Computed values

Calculations on alpha-NbO2 (I41/a) with r2SCAN meta-GGA yield a rms displacement along one axis at 298 K (Nb) of 0.059 Å and a rms displacement along one axis at 298 K (O) of 0.081 Å.
With r2SCAN+U, we obtain for lammerite-beta (Cu3(AsO4)2) (P21/c) a formation energy of -1.2 eV per atom.
With r2SCAN meta-GGA, we obtain for the (110) surface of CoPd2Al3 (P4/mmm) (8.2 Å film) a work function of 4.9 eV.
With DFT (PBEsol), we obtain for the Heusler Pd2HfSn(211) surface a work function of 4.2 eV.
With r2SCAN+rVV10, we obtain for LaHCl2 (R3m) a volume of 23 Å³ per atom.
Calculations on Zr6C5As2 (R-3m) with r2SCAN meta-GGA yield a formation energy of -0.9 eV per atom.
Calculations on Ba3Ge6O12N2 (P-3) with r2SCAN meta-GGA yield an electron Frohlich coupling of 2.72, an electron polaron binding of 117 meV, an electron polaron mass of 0.72 m_e, a hole Frohlich coupling of 6.70 and a mean longitudinal polar phonon of 41 meV.
Calculations on rock-salt AgI with DD-r2SCANH yield a theoretical band gap of 2.2 eV. In the lab, AgI (phase not stated) shows a band gap of 2.8 eV (298 K).
Calculations on BiAlO3 (Pcca) with r2SCAN meta-GGA yield a Fröhlich coupling α of the electrons of 2.14, a binding of the electrons' large polaron of 102.3 meV, a mass of the electrons' large polaron of 0.592 mₑ, a Fröhlich coupling α of the holes of 3.79, a binding of the holes' large polaron of 185.6 meV and a mass of the holes' large polaron of 2.911 mₑ.
Calculations on Zr2Ni3Si4 (Cmce) with r2SCAN meta-GGA yield a shear modulus of 104 GPa, a Young's modulus of 263 GPa, a Poisson ratio of 0.26, a density of 6.42 g/cm³, a hydrostatic bulk modulus of 184 GPa and a universal anisotropy index of 0.07.
Calculations on MnAlSi (I4mm) with r2SCAN meta-GGA yield a strongest Raman line of 512 cm-1, a strongest Raman line percent of area of 89, a strongest Raman line efficiency of 3400 ×10⁻⁹ per cm per sr, a total Raman efficiency of 3800 ×10⁻⁹ per cm per sr and a mean electronic permittivity of 19.04.
With r2SCAN meta-GGA, we obtain for CrSbSe (P213) (T = 300 K) a lattice thermal conductivity of 13 W/(m K), an isotopically pure lattice thermal conductivity of 14 W/(m K), a lattice thermal conductivity in 100 nm grains of 6.0 W/(m K), a lattice thermal diffusivity of 7.5 mm²/s, an isochoric heat capacity of 1.79 MJ/(m³ K) and a heat capacity weighted anharmonic linewidth percent of frequency of 0.51.
With r2SCAN with HSE06 band edges, we obtain for Si on S's site in Ag2BeSiS4 (I-4) (in the growth that favours it most) (remark: further charges may be stable) a formation energy with Fermi level at valence band top (charge +4) of 2.99 eV, a formation energy with Fermi level at valence band top (charge +3) of 3.12 eV, a formation energy with Fermi level at valence band top (charge +2) of 3.24 eV, a formation energy with Fermi level at valence band top (charge +1) of 3.30 eV, a formation energy with Fermi level at valence band top (charge 0) of 4.23 eV and a formation energy with Fermi level at valence band top (charge -1) of 6.02 eV.
Calculations on the KAuCdS2(010) surface (P2/c) (5.3 Å thick film) with vdW-DF-C09 yield a surface electron affinity of 2.7 eV.
Calculations on Sc4IrCu2Al (R-3m) with r2SCAN meta-GGA yield a lattice constant a of 4.621 Å, a lattice constant c of 22.77 Å, a density of 6.224 g/cm³, a mean distance to the nearest neighbour of 2.755 Å and a shortest distance between two atoms of 2.699 Å.
With r2SCAN + spin-orbit coupling, we obtain for IrAsS (Pca21) a undoped conductivity over relaxation time (a, 900 K) of 0.00044 ×10¹⁸ per Ω m s, a undoped conductivity over relaxation time (b, 900 K) of 0.00046 ×10¹⁸ per Ω m s and a undoped conductivity over relaxation time (c, 900 K) of 0.00048 ×10¹⁸ per Ω m s.
Calculations on MnRe2O8 (C2/m) with r2SCAN+U+rVV10 yield an energy above hull of 0.0 meV/atom, a density of 5.78 g/cm³ and a formation energy with spin-orbit coupling of -1.874 eV/atom. As measured, MnRe2O8 (phase not stated) has a density of 5.12 g/cm³.
With MS0, we obtain for Ti4Ag3 (I4/mmm) a density of states within about 0.4 eV of the Fermi level of 0.590 states/eV per atom.
With r2SCAN meta-GGA, we obtain for the Lu2ReSi3(21-30) surface (P63/mmc) a work function of 3.5 eV.
Calculations on corundum-type In2O3 (R-3c) with r2SCAN meta-GGA yield an elastic constant (C11) of 299 GPa, an elastic constant (C12) of 158 GPa, an elastic constant (C13) of 119 GPa, an elastic constant (C33) of 226 GPa, an elastic constant (C44) of 66.4 GPa and an elastic constant (C14) of 8.3 GPa.
With HISS, we obtain for Sc2Y2GaP5 (R-3m) a theoretical band gap of 0.0 eV.
Calculations on K6BiF12 (R-3) with r2SCAN meta-GGA yield a magnetisation of 0.029 T and a spin polarisation at Fermi level of -100 %.
With r2SCAN meta-GGA, we obtain for Ag8AuF6 (P-3) a states at Fermi level with spin-orbit coupling of 0.11 per eV per atom.
With r2SCAN meta-GGA, we obtain for Ca4BiPO (I4mm) (T = 300 K) a cubic forces at classical thermal displacements percent of harmonic of 16, a four phonon percent of heat carrying phonons scattering of 12 and a tunnelling percent of conductivity of 8.
With GW (G₀W₀@r2SCAN), we obtain for InSiSe (R-3m) a theoretical least direct gap of 1.59 eV, a quasiparticle weight at valence top of 0.77, a quasiparticle weight at conduction bottom of 0.79, a theoretical band gap with spin-orbit coupling of 1.57 eV and a theoretical least direct gap with spin-orbit coupling of 1.57 eV.
With PET-MAD-S 1.6 (machine-learned potential), we obtain for neutral Zr on the Zn site (Zr_Zn) in Zr2RuZn3 (R-3m) (24 atoms per supercell, pure elements as reference) a formation energy of 1.2 eV.
With r2SCAN+rVV10, we obtain for YCu2Sb2O4Se2 (I4/mmm) an interband ε2 (0.5 eV) of 31, an interband ε2 (0.75 eV) of 5.4, an interband ε2 (1 eV) of 1.3, an interband ε2 (1.25 eV) of 1.3, an interband ε2 (1.5 eV) of 1.2 and an interband ε2 (2 eV) of 3.9.
With r2SCAN+rVV10, we obtain for BaRhSb (P21/c) a states at Fermi level with spin-orbit coupling of 0.26 per eV per atom.
Calculations on a neutral Br vacancy defect (Vac_Br) (site 2 of 2) in Cs4HClBr2 (P2/m) (supercell of 32 atoms) with r2SCAN meta-GGA yield a net spin moment of the cell of 1 μB and a largest spin moment on one atom of 0.018 μB.
With r2SCAN meta-GGA, we obtain for HfNiCu (Cmcm) a bulk modulus of 169 GPa.
Calculations on FePd3 (Imm2) with r2SCAN meta-GGA yield an absorption of a small sphere in water (400 to 700 nm) of 14 μm²/μm³ and an absorption of a small sphere in water (700 to 1350 nm) of 4.1 μm²/μm³.
Calculations on Si3As4 (P-43m) (gap: own, wavelength: 589, thickness: 500) with r2SCAN with independent particles and r2SCANh's gap, where absorption reaches 1 per μm (remark: by direct transitions alone, 0.26 eV above the indirect gap) yield a photon energy at which absorption reaches 1 per μm of 1.36 eV.